1. intermetallic Ca4Ag3PdZn2 [C2]: r2SCAN meta-GGA unit cell volume (Z = 2) 461.3 Å³